Simulation summary

1. Rb2GeSe3 in C2/m, electrons: r2SCAN with spin–orbit coupling Seebeck coefficient at 300 K (doping 1e+18 per cm³) -507 μV/K, Seebeck coefficient at 300 K (doping 1e+19 per cm³) -311 μV/K, Seebeck coefficient at 300 K (doping 1e+20 per cm³) -137 μV/K, Seebeck coefficient at 300 K (doping 1e+21 per cm³) -39 μV/K
2. trigonal cadmium hexacyanoruthenate(II) in P-31m, electron carriers: r2SCAN with spin–orbit coupling Seebeck coefficient at 300 K (doping 1e+18 per cm³) -465 μV/K, Seebeck coefficient at 300 K (doping 1e+19 per cm³) -271 μV/K, Seebeck coefficient at 300 K (doping 1e+20 per cm³) -106 μV/K, Seebeck coefficient at 300 K (doping 1e+21 per cm³) -67 μV/K
3. monoclinic AgZnGaS3 in Cm, electron carriers: r2SCAN with spin–orbit coupling Seebeck coefficient at 300 K (doping 1e+18 per cm³) -285 μV/K, Seebeck coefficient at 300 K (doping 1e+19 per cm³) -115 μV/K, Seebeck coefficient at 300 K (doping 1e+20 per cm³) -32 μV/K
4. rhombohedral SiAsTe3 in R-3, electron carriers: HSE06 with spin–orbit coupling Seebeck coefficient at 300 K (doping 1e+18 per cm³) -285 μV/K, Seebeck coefficient at 300 K (doping 1e+19 per cm³) -158 μV/K, Seebeck coefficient at 300 K (doping 1e+20 per cm³) -98 μV/K, Seebeck coefficient at 300 K (doping 1e+21 per cm³) -36 μV/K
5. monoclinic InTe2Se in P2_1/m, positive charge carriers (holes): r2SCAN with spin–orbit coupling (remark: The undoped crystal's own electrons and holes change the coefficient by 10 μV/K or more up to 10²¹ per cm³ at 300 K, up to 10²¹ at 600 K and up to 10²¹ at 900 K, and the second set's often at heavier doping and lower temperature too. Those values, of which some even have their sign reversed, hang on the overlap, and on giving electrons and holes the same relaxation time. r2SCAN can close a real gap) Seebeck coefficient at 300 K (doping 1e+18 per cm³) 0 μV/K, Seebeck coefficient at 300 K (doping 1e+19 per cm³) 0 μV/K, Seebeck coefficient at 300 K (doping 1e+21 per cm³) -1 μV/K
6. tetragonal LaIr4B4 in P4_2/n, electron carriers: HSE06 with spin–orbit coupling Seebeck coefficient at 300 K (doping 1e+18 per cm³) 5 μV/K, Seebeck coefficient at 300 K (doping 1e+19 per cm³) 6 μV/K, Seebeck coefficient at 300 K (doping 1e+20 per cm³) 7 μV/K, Seebeck coefficient at 300 K (doping 1e+21 per cm³) 10 μV/K
7. BaIn2Te4 in Cccm, electrons: r2SCAN with spin–orbit coupling Seebeck coefficient at 300 K (doping 1e+18 per cm³) -333 μV/K, Seebeck coefficient at 300 K (doping 1e+19 per cm³) -152 μV/K, Seebeck coefficient at 300 K (doping 1e+20 per cm³) -50 μV/K
8. rhombohedral Te2Se in R3m, positive charge carriers (holes): HSE06 with spin–orbit coupling Seebeck coefficient at 300 K (doping 1e+18 per cm³) 574 μV/K, Seebeck coefficient at 300 K (doping 1e+19 per cm³) 380 μV/K, Seebeck coefficient at 300 K (doping 1e+20 per cm³) 215 μV/K, Seebeck coefficient at 300 K (doping 1e+21 per cm³) 97 μV/K
9. triclinic silver(I) disulfate in P-1, electron carriers: r2SCAN with spin–orbit coupling Seebeck coefficient at 300 K (doping 1e+18 per cm³) -405 μV/K, Seebeck coefficient at 300 K (doping 1e+19 per cm³) -215 μV/K, Seebeck coefficient at 300 K (doping 1e+20 per cm³) -69 μV/K
10. wolframite-type scandium orthoniobate in P2/c, positive charge carriers (holes): r2SCAN with spin–orbit coupling Seebeck coefficient at 300 K (doping 1e+18 per cm³) 749 μV/K, Seebeck coefficient at 300 K (doping 1e+19 per cm³) 551 μV/K, Seebeck coefficient at 300 K (doping 1e+20 per cm³) 354 μV/K, Seebeck coefficient at 300 K (doping 1e+21 per cm³) 172 μV/K
11. SrAgAsO4 in Cmcm, electrons: r2SCAN with spin–orbit coupling Seebeck coefficient at 300 K (doping 1e+18 per cm³) -372 μV/K, Seebeck coefficient at 300 K (doping 1e+19 per cm³) -184 μV/K, Seebeck coefficient at 300 K (doping 1e+20 per cm³) -55 μV/K
12. tetragonal NH4AgMoS4 in I-4, positive charge carriers (holes): HSE06 with spin–orbit coupling Seebeck coefficient at 300 K (doping 1e+18 per cm³) 715 μV/K, Seebeck coefficient at 300 K (doping 1e+19 per cm³) 517 μV/K, Seebeck coefficient at 300 K (doping 1e+20 per cm³) 319 μV/K, Seebeck coefficient at 300 K (doping 1e+21 per cm³) 121 μV/K